DFT results

With r²SCAN+U+rVV10, we obtain for WMo2O8 (C2/m) a surface V_O formation energy of 3.13 eV.